Hf3AlC in Cmcm, orthorhombic
functional: r2SCAN
shear modulus μ: 109 GPa
Young's modulus: 264 GPa
Poisson's ratio (μ): 0.21
ρ_calc: 11 g/cm^3
bulk modulus: 150 GPa
AU: 0.13

PbFCl-type CaHBr
functional: r2SCAN and r2SCAN+rVV10
high-frequency relative permittivity: 3.74
ionic part of the relative permittivity: 4.29
refractive index (RI): 1.93
birefringence: 0.024
sub-gap reflectivity R: 0.101
clamped-ion polarisability: 6.58 Å³ per formula unit

CaGa in Cmcm, orthorhombic
functional: r2SCAN
rate of change of the top mode's frequency with pressure: 8.5 cm-1/GPa
Grüneisen constant of the highest-frequency vibration: 1.44
smallest Gruneisen parameter of phonon modes at 50 cm-1 and above: 0.5
bulk modulus: 36 GPa

CaLaFeSbO6(1-11) surface in P1, triclinic, outermost layer half a layer of O, subsurface O and, on the other side, outermost layer half a layer of O, subsurface FeSb
functional: r2SCAN+U
average surface formation energy: 1.09 J m-2
height of occupied surface states above the valence-band maximum (VBM): 0.20 eV
depth of empty surface states below the conduction band minimum: 1.12 eV
directionally averaged mean tensile surface stress f: 0.4 N/m

ZrH2(101)/tetragonal PbTiO3(100)
functional: r2SCAN+rVV10 with HSE06 band edges
remark: this method failed a lab check: a barrier's change between two metals on one substrate
Schottky barrier to the conduction band: 0.25 eV
Schottky barrier to the valence band: 2.61 eV

La3Cu3Zn in Cmcm, orthorhombic
functional: r2SCAN
volume-normalised absorption cross-section of a small spherical particle in water over 400–700 nm: 24 μm²/μm³
volume-normalised absorption cross-section of a small spherical particle in water over 700–1350 nm: 3.8 μm²/μm³

MnFeCo2 in Fm-3m, cubic
functional: r2SCAN
magnetic moment per atom: 2.27 μB/atom

A15 V3Co, uniaxially strained by -2% along [001]
functional: PBEsol
DOS within ~0.2 eV of EF: 0.778 states/eV per atom
strain-induced change in total energy: 6.208 meV/atom
uniaxial tensile stress (negative in compression): -8.237 GPa

TaWSSe3 in Cm, monoclinic, vanadium-on-tantalum substitution (next to 1 S and 5 Se), 1/4 substitution
functional: rVV10
DOS within ~0.4 eV of EF: 0.330 states/eV per atom
spin polarization ratio near the Fermi energy: -3.14 %
net μ_spin per cell: 1.903 μ_B
highest spin magnetic moment among all atomic sites: 1.169 μ_B

Co3Al3Si in R-3m
functional: r2SCAN
formation energy from the elements: -0.40 eV atom⁻¹

C6H8N2OS in P21/c, monoclinic
functional: r2SCAN+rVV10 shifted to the HSE06 gap
refractive index extrapolated to infinite wavelength: 1.75
high-frequency relative permittivity: 3.06
589 nm refractive index: 1.79
zero-frequency electronic birefringence Δn(0): 0.224
Δn at 589 nm: 0.260
constringence: 25

2H-VS2 in P63/mmc, hexagonal
functional: r2SCAN+rVV10
bulk modulus B: 49 GPa

V3Mn4Ga in Im-3m, double counting: fixed, bands: pbesol, kelvin: 300
functional: PBEsol+DMFT at 300 K with a fixed double counting, paramagnetic
DMFT gap in the paramagnetic phase: 0.0 eV
DFT+DMFT mass enhancement factor: 2.27
electronic specific heat coefficient γ per formula unit from dynamical mean-field theory: 70.5 mJ/(mol K²)
maximum persistent local moment μ_loc (one Cartesian component, paramagnetic DMFT): 0.68 μ_B
largest unscreened (instantaneous) local moment along one axis within DMFT: 2.21 μ_B

WFeB in Pnma
functional: r2SCAN
ρλ along the worst axis: 14.8 ×10⁻¹⁶ Ω m²

K2CaZrSe4 in P2/m, monoclinic
functional: r2SCAN
hole effective mass mh* harmonically averaged over directions: 0.487 m_e

HgBiAs in C2/m, monoclinic
functional: r2SCAN+rVV10
volume per atom: 26.4 Å³/atom

CdTe(110) deposited on LaVO4(001)
functional: r2SCAN+rVV10 with HSE06 band edges
valence band offset Ev(CdTe) − Ev(LaVO4): 3.19 eV
conduction band offset Ec(CdTe) − Ec(LaVO4): -0.633 eV

Sr2CuAgSb2 in P-6m2, hexagonal
functional: r2SCAN+rVV10
energy spacing of the two uppermost valence bands: 0.00 eV

LaGaSe2 in C2, monoclinic
functional: r2SCAN+rVV10
elastic stiffness C11: 126 GPa
elastic stiffness C12: 19.7 GPa
elastic stiffness C13: 35.3 GPa
elastic stiffness C22: 133 GPa
elastic stiffness C23: 37.3 GPa
elastic stiffness C33: 138 GPa

GeAs2O4 in P21/c, monoclinic
functional: r2SCAN
energy spacing of the two uppermost valence bands: 0.00 eV

La2YSc(11-20) surface in R3m, rhombohedral, 5.3 Å thick film
functional: BEEF-vdW
DOS within ~0.2 eV of EF: 2.161 states/eV per atom

Ba2LaSbO6 in R-3, rhombohedral
functional: HSE06, of the electrons alone, at long wavelengths
birefringence: 0.019
refractive index (RI): 1.958

La2Au3GaGe4 in P-4m2, tetragonal
functional: r2SCAN
ρλ along the worst axis: 50.2 ×10⁻¹⁶ Ω m²

Ag3(PO4)2 in P21/c, monoclinic
functional: r2SCAN
zz component of the P electric-field-gradient tensor in its principal axis system: -3.11 ×10²¹ V/m²
phosphorus electric field gradient (EFG) asymmetry parameter: 0.11

Ag3PdBr7 in Cm, monoclinic
functional: r2SCAN with spin–orbit coupling
valence-band spin splitting Δv: 28 meV
α (VB spin splitting): 0.29 eV Å
conduction-band spin splitting Δc: 0.00 meV
conduction-band spin-splitting constant α: 0.11 eV Å

CuAsN2 in I-42d, tetragonal
functional: GAM
volume per atom: 11.8 Å³/atom

Ag2ZnF4 in I4/mmm, tetragonal
functional: LDA
hole effective mass mh* harmonically averaged over directions: 1.924 m_e

V3Cr5 in P4/mmm
functional: r2SCAN
normalized volume derivative of the magnetic moment, (V/M)(dM/dV): 3.49
bulk modulus: 116 GPa

GdAs in Fm-3m
functional: r2SCAN+rVV10
remark: in its own antiferromagnetic order
magnetic moment per atom: 0.00 μB/atom

La3In4Ge2 in C2/m
functional: PBEsol
volume per atom: 26.6 Å³/atom

Mg3ZnO4 in P4/mmm, tetragonal
functional: r2SCAN
volume per atom: 9.4 Å³/atom

TiRu3 in Pm-3m, cubic
functional: optB88-vdW
DOS within ~0.2 eV of EF: 1.182 states/eV per atom
mean Fermi speed: 4.263 10⁵ m/s